Simulation summary

Calculations on a crystalline Ta3NbC4 gate on a-ZrO2, with 2 interfacial O atoms per nm² with r²SCAN (remark: a learned potential made the glass) yield a work function of the parted electrode of 5.455 eV and a unrelaxed work of separation of 3.878 J/m².
Calculations on an AlPt gate on a-Al2O3 with r²SCAN (remark: a learned potential made the glass) yield a work function of the parted electrode of 4.428 eV and a unrelaxed work of separation of 1.779 J/m².